Simulation summary

Al5NP3As in Imm2, #44 by PET-OMat-S (machine-learned potential) → volume of the unit cell 375.0 Å³, number of atoms in the cell 20
MoB2 in R-3m by optB86b-vdW → unit cell volume (hexagonal axes) 85.95 Å³, number of atoms in the cell 9
Sr3Ta2O7 in I4/mmm by DFT-PBEsol → cell volume V 330.2 Å³, number of formula units Z 2
GaNiLa2 in R3m, #160 by SCAN+rVV10 → volume of the conventional unit cell (hexagonal axes) 282.9 Å³, number of atoms in the cell 12
As2O3 in C2 by PET-MAD-S 1.6+D3(BJ) (machine-learned potential) → conventional cell volume 167.3 Å³, number of atoms in the cell 10
Zn2MgSe3 in I-4m2, #119 by optPBE-vdW → unit cell volume (12 atoms) 299.1 Å³
L12 Mg3In in Pm-3m by DFT-r2SCAN → conventional cell volume (4 atoms) 88.92 Å³
cubic InN by GFN1-xTB (tight binding) → unit-cell volume (8 atoms) 139.3 Å³
Ni3PdGe4 in Pm by DFT-r2SCAN → cell volume (Z = 1) 112.3 Å³, volume per atom 14.04 Å³
CdO in I4/m by DFT-HSE06 → volume of the conventional unit cell (16 atoms) 309.4 Å³
AlNb2Sc in P4/mmm, #123 by PET-OMat-S (machine-learned potential) → conventional cell volume 74.42 Å³, number of formula units Z 1
AlPtWNb5 in Pmm2, #25 by BEEF-vdW → volume of the unit cell (Z = 1) 137.7 Å³